Calculations on TiN in F-43m with PBEsol+DMFT yield an electronic heat capacity coefficient γ of 2.318 mJ/(mol K²). In the lab, TiN (Fm-3m) shows a Sommerfeld coefficient of 2.5 mJ/(mol K²) (low-temperature specific heat). Calculations on ZnZr4S8 in R-3m with r²SCAN yield an energy above hull of 88 meV/atom, a cohesive energy of 5.29 eV/atom, a states at Fermi level of 0.46 per eV per atom, an unenhanced Sommerfeld coefficient of 14.2 mJ/(mol K²) and a density of 4.05 g/cm³. With r²SCAN, we obtain for TaNbRhAu in P4mm an energy above hull of 51 meV/atom, a cohesive energy of 6.12 eV/atom, a states at Fermi level of 0.70 per eV per atom, an unenhanced Sommerfeld coefficient of 6.56 mJ/(mol K²), a density of 14.14 g/cm³ and a formation energy with spin-orbit coupling of -0.325 eV/atom. With r²SCAN, we obtain for LiMgAlH6 in P321, trigonal a vibrational entropy (50 K) of 2.7 J/(mol K), a vibrational entropy (100 K) of 14.4 J/(mol K), a vibrational entropy (200 K) of 47.7 J/(mol K), a vibrational entropy (298 K) of 81.0 J/(mol K), a vibrational entropy (600 K) of 170.1 J/(mol K) and a vibrational entropy (1000 K) of 261.0 J/(mol K).